DFT results

Compound	Symmetry	Case	Method	Remark	Result
Mo4Si2CN	P-3m1	-	r²SCAN	-	formation energy from the elements -0.12 eV atom⁻¹
hexagonal Ti₄AuInN₂	P6̄m2	-	HSE06	-	density of states within about 0.2 eV of the Fermi energy 0.385 states/eV per atom
orthorhombic Hg₃Te₂S	Cmc2₁	hole carriers	r²SCAN with spin–orbit coupling	The undoped crystal's own electrons and holes change the coefficient by 10 μV/K or more up to 10¹⁹ per cm³ at 300 K, up to 10²⁰ at 600 K and up to 10²⁰ at 900 K, and the second set's often at heavier doping and lower temperature too. Those values, of which some even have their sign reversed, hang on the gap, and on giving electrons and holes the same relaxation time. r2SCAN usually makes a gap too narrow	Seebeck coefficient α for a doping density of 1e+18/cm³ at 300 K -66 uV/K; Seebeck coefficient α for a doping density of 1e+19/cm³ at 300 K 104 uV/K; Seebeck coefficient α for a doping density of 1e+20/cm³ at 300 K 116 uV/K; Seebeck coefficient α for a doping density of 1e+21/cm³ at 300 K 35 uV/K
monoclinic As₄Se₃S₃	Cm	-	r²SCAN+rVV10	-	hydrogenic donor ionization energy ED 2.1 meV; aB* of a hydrogen-like donor 67.0 Å; total (electronic + ionic) dielectric constant ε0 for screening of a point charge 59.4
NbPd₃ (001)/V₂MoO₈ (100) interface	-	-	r²SCAN+rVV10	-	shortest interatomic distance across the interface 1.80 Å; interface dipole (ID) -1.63 eV
monoclinic YAl₃O₆	C2/c	-	HSE06	-	computed smallest valence-to-conduction band separation at the same k-point 6.54 eV; computed band gap including spin-orbit coupling 6.25 eV
monoclinic Er(IO₃)₃	P2₁/c	-	r²SCAN	-	average Bader charge of Er 2.32 e; average Bader charge of I 2.74 e; average Bader charge of O -1.17 e
rhombohedral RbPt₂S₃	R3̄m	P_S	r²SCAN with HSE06 band edges	-	emission linewidth at 300 K for hole capture by the -1 charge state 0.34 eV
monoclinic SrLaMgTaO₆	Pc	Ti_Ta	r²SCAN with HSE06 band edges	-	zero-phonon line (ZPL) for electron capture at q = 0 4.60 eV; Franck–Condon shift for electron capture at charge 0 1.09 eV; average phonon energy for electron capture in charge state 0 54 meV; S (Huang–Rhys, lower bound) for e⁻ capture at q = 0 20.2; classical barrier height Eb for radiationless electron capture at defect charge 0 2.84 eV; emission maximum assuming radiative electron capture by a center of charge 0 3.52 eV
tetragonal Ag₃BiSe₄	I4̄2m	biaxial ε∥ = +1.2%, (001) plane	vdW-DF-cx	-	density of states within about 0.2 eV of the Fermi energy 0.659 states/eV per atom; strain-induced change in total energy 0.293 meV atom⁻¹; average in-plane stress (tensile positive) 0.139 GPa
GaAlGeSiAs2	Pmn21	-	r²SCAN	-	crystallographic density Dx 4.31 g/cm³; energy above the convex hull of competing phases 26 meV atom⁻¹; cohesive energy 3.79 eV atom⁻¹
La4AgZn	P4/mmm	-	r²SCAN	-	imaginary part of the interband dielectric function at 3 eV 8.7; imaginary part of the interband dielectric function at 5 eV 4.2
tetragonal La₂YSi₂	P4/mbm	-	r²SCAN	-	average interband ε₂ between 800 and 2500 nm 26
trigonal Cs₂RbNa₁₅As₆	P31m	-	r²SCAN	doubtful: the gap is so narrow that the bands may be inverted	hole effective mass (harmonic mean over directions) 0.881 mₑ
orthorhombic LaIrAl	Pnma	neutral V_Al, vs. pure elements, 24 atoms/cell	vdW-DF-cx	doubtful: it includes the strain energy of another functional's geometry	formation energy E_f 2.38 eV
trigonal KEu₂Cl₆	P3̄1m	-	r²SCAN+U	-	T_Curie 11 K; TMF 22 K; Weiss constant θ 22 K; energy span of the magnon dispersion 3.5 meV